Calculated properties

formula, space group, system, functional, remark, result
BaSi2, "P4_332, cubic", -2% biaxial strain in the (111) plane, GGA-PBEsol, -, E_strain 8.797 meV/atom; mean biaxial stress (tension positive) -2.914 GPa
theta-Al2O3, -, +2.4% uniaxial strain along [100], PET-OMAD-S (machine-learned potential), -, E_strain 3.141 meV/atom; uniaxial stress (tension positive) 4.423 GPa
SnGe7Si4, "P1, triclinic", "+1.6% biaxial strain in the (001) plane, other dimensions held", r²SCAN, -, E_strain 6.868 meV/atom; mean biaxial stress (tension positive) 2.916 GPa
Zn4InGaO7, "P6_3/mmc, hexagonal", +2% uniaxial strain along [1-100], GGA-PBEsol, -, E_strain 2.066 meV/atom; uniaxial stress (tension positive) 2.858 GPa
Zn2PBr, "I-42d, tetragonal", -1% uniaxial strain along [001], GGA-PBEsol, -, E_strain 0.308 meV/atom; uniaxial stress (tension positive) -0.426 GPa
cinnabar-phase CdTe, -, "+1% uniaxial strain along [1-100], other dimensions held", r²SCAN, -, E_strain 0.621 meV/atom; uniaxial stress (tension positive) 0.635 GPa
KHBr2, "R-3m, rhombohedral", -1.2% uniaxial strain along [1-100], r²SCAN, -, E_strain 0.059 meV/atom; uniaxial stress (tension positive) -0.050 GPa
MgCdZnO3, "P3m1, trigonal", -1.5% biaxial strain in the (0001) plane, PET-MAD-S 1.6 (machine-learned potential), -, E_strain 3.668 meV/atom; mean biaxial stress (tension positive) -3.050 GPa
Hg4ZnSeTe4, "I-4m2, tetragonal", +2% biaxial strain in the (001) plane, SOGGA, -, E_strain 3.251 meV/atom; mean biaxial stress (tension positive) 0.815 GPa
In4BiSb2Se, "I-42m, tetragonal", -1% biaxial strain in the (100) plane, PET-OMAD-S (machine-learned potential), -, E_strain 1.149 meV/atom; mean biaxial stress (tension positive) -0.505 GPa
MnNi10, C2/m, +3.6% uniaxial strain along [010], MEAM (force field), -, E_strain 6.465 meV/atom; uniaxial stress (tension positive) 5.363 GPa
Ba2Te2SeS, P1, +1.2% biaxial strain in the (001) plane, GGA-PBEsol, -, E_strain 1.585 meV/atom; mean biaxial stress (tension positive) 0.615 GPa
TiSHCl, "R3m, rhombohedral", "+1.6% biaxial strain in the (0001) plane, other dimensions held", CHGNet 0.3.0+D3(BJ) (machine-learned potential), -, E_strain 3.782 meV/atom; mean biaxial stress (tension positive) 2.809 GPa
Ba2CuAgCd2S5, "Cm, monoclinic", +0.75% biaxial strain in the (001) plane, MACE-MPA-0+D3(BJ) (machine-learned potential), -, E_strain 0.676 meV/atom; mean biaxial stress (tension positive) 0.611 GPa
InGaPSb, "R3m, rhombohedral", +2.4% uniaxial strain along [0001], PET-OMat-S (machine-learned potential), -, E_strain 4.152 meV/atom; uniaxial stress (tension positive) 1.952 GPa
Ag2O3, Fdd2, -1.5% uniaxial strain along [001], GGA-PBEsol, -, E_strain 0.313 meV/atom; uniaxial stress (tension positive) -0.543 GPa
Al3B3As4Sb2, "P3m1, trigonal", -1.5% biaxial strain in the (0001) plane, GGA-PBEsol, -, E_strain 4.474 meV/atom; mean biaxial stress (tension positive) -2.396 GPa
cubic Laves phase TiCo2, -, +3.6% shear strain between [001] and [110], PET-MAD-S 1.6 (machine-learned potential), -, E_strain 5.434 meV/atom; τ_shear 4.080 GPa
Rh6CuNiAl4, "I4/mmm, tetragonal", "-2.25% biaxial strain in the (100) plane, other dimensions held", PET-OMat-S (machine-learned potential), -, E_strain 20.82 meV/atom; mean biaxial stress (tension positive) -11.83 GPa
In3Ga2P2Sb3, C2, +0.8% biaxial strain in the (010) plane, MACE-MPA-0 (machine-learned potential), -, E_strain 0.707 meV/atom; mean biaxial stress (tension positive) 0.482 GPa
CoPt3Al12, "P4/mmm, tetragonal", "-2.25% biaxial strain in the (001) plane, other dimensions held", EAM (force field), -, E_strain 15.64 meV/atom; mean biaxial stress (tension positive) -7.634 GPa
wolframite InTaO4, "P2/c, monoclinic", "+1% biaxial strain in the (001) plane, other dimensions held", vdW-DF3-opt1, -, E_strain 2.478 meV/atom; mean biaxial stress (tension positive) 3.883 GPa
L12 Mn3Ge, "Pm-3m, cubic", +1% biaxial strain in the (001) plane, HSEsol, doubtful, E_strain 1.000 meV/atom; mean biaxial stress (tension positive) 1.048 GPa
Na2ThSb2, P-3m1, +0.75% shear strain between [1-100] and [11-20], r²SCAN, -, E_strain 0.137 meV/atom; τ_shear 0.185 GPa
KHS, "P2_1/m, monoclinic", "+2.4% biaxial strain in the (001) plane, other dimensions held", LDA, doubtful: it relaxed to a cell whose proportions differ from the given one's by over 8%, E_strain 3.737 meV/atom; mean biaxial stress (tension positive) 1.128 GPa
Cu2CdSiS2Te2, C2, -2% uniaxial strain along [001], GGA-PBEsol, -, E_strain 1.347 meV/atom; uniaxial stress (tension positive) -0.936 GPa
alpha-Ti, "P6_3/mmc, hexagonal", "+2% uniaxial strain along [0001], other dimensions held", PET-MAD-S 1.6 (machine-learned potential), -, E_strain 3.919 meV/atom; uniaxial stress (tension positive) 3.528 GPa
Co3Al4, "I4/mmm, tetragonal", "+1.5% biaxial strain in the (001) plane, other dimensions held", MEAM (force field), doubtful: it relaxed to a cell whose proportions differ from the given one's by over 8%, E_strain 4.983 meV/atom; mean biaxial stress (tension positive) 4.080 GPa
Be2Al2Si2P5N, "P1, triclinic", "-3.6% uniaxial strain along [100], other dimensions held", r²SCAN, -, E_strain 13.92 meV/atom; uniaxial stress (tension positive) -7.949 GPa
Pb3Te2Br2, "C2/m, monoclinic", "+1.5% biaxial strain in the (001) plane, other dimensions held", PET-MAD-S 1.6 (machine-learned potential), -, E_strain 2.408 meV/atom; mean biaxial stress (tension positive) 0.652 GPa
Co2NiAg3, "P3m1, trigonal", +1% biaxial strain in the (0001) plane, EAM (force field), -, E_strain 2.062 meV/atom; mean biaxial stress (tension positive) 2.256 GPa
AlB2N2P, "I-4m2, tetragonal", -1.5% uniaxial strain along [001], GGA-PBEsol, -, E_strain 2.126 meV/atom; uniaxial stress (tension positive) -4.760 GPa